First-principles data

monoclinic ZrO2 (P21/c) / DFT (r2SCAN) / cohesive energy per atom 7.52 eV/atom; vs observed: cohesive energy = 7.562 eV per atom (monoclinic, 0 K)
B19 TiPd (Pmma) / r²SCAN+rVV10 / cohesive energy per atom 5.23 eV/atom
beta-selenium tetrachloride / DFT (r2SCAN) / cohesive energy per atom 1.97 eV/atom
yttrium manganite (YMnO3) (P63cm) / DFT (r2SCAN) / cohesive energy per atom 6.21 eV/atom
haydeeite (Cu3Mg(OH)6Cl2) / r²SCAN+rVV10 / cohesive energy per atom 3.90 eV/atom
TlPbI3 (Cmcm) / DFT (r2SCAN) / cohesive energy per atom 2.49 eV/atom
potassium lead chloride (KPb2Cl5) (P21/c) / DFT (r2SCAN) (remark: it relaxed far from the starting structure) / cohesive energy per atom 3.25 eV/atom
Na2Zn3(SeO3)4 (C2/c) / DFT (r2SCAN) / cohesive energy per atom 3.73 eV/atom